Simulation summary

NiCu2SiTe4 (#121), (112) surface plane
functional: r2SCAN
surface formation energy: 0.3 J/m²